Calculated properties

r²SCAN gives Sr3RuN3 (P63/m) a cell volume of 276.6 Å³ and a number of formula units Z of 2.
r²SCAN predicts that TaNbAu6Zn4 (P4/mmm, No. 123) has a cell volume of 390.2 Å³ and a number of formula units Z of 2.
r²SCAN gives HfZn3 (R-3m, No. 166) a cell volume (hexagonal axes, 36 atoms) of 567.4 Å³.
GGA-PBE predicts that BaMnVF6 (F-43m) has a cell volume of 577.8 Å³, a number of formula units Z of 4 and a volume per atom of 16.05 Å³.
r2SCAN+rVV10 predicts that GeS2 (germanium disulphide) (P-3m1, No. 164) has a cell volume of 179.3 Å³, a number of formula units Z of 3 and a volume per atom of 19.92 Å³.
r2SCANh predicts that NiPtF6 (R-3, No. 148) has a cell volume (hexagonal axes, Z = 3) of 285.5 Å³ and a volume per atom of 11.90 Å³.
r²SCAN gives Sr2Ge2Si (P41212) a cell volume of 1116 Å³ and a number of atoms in the cell of 40.
r2SCAN+rVV10 gives LaCoSn2 (Cmcm, No. 63) a cell volume of 370.1 Å³ and a number of formula units Z of 4.
BEEF-vdW predicts that CuSiO3·H2O dioptase has a cell volume (hexagonal axes, Z = 18) of 1506 Å³ and a volume per atom of 10.46 Å³.
r²SCAN predicts that MnSiB (Cmcm, No. 63) has a cell volume of 116.0 Å³, a number of formula units Z of 4 and a volume per atom of 9.670 Å³.
DFT-LDA gives MgCdHgSeTe2 (P1) a cell volume (6 atoms) of 187.1 Å³.
GGA-PBEsol predicts that TiMoAg3Al3 (Pmmm) has a cell volume of 127.0 Å³ and a number of atoms in the cell of 8.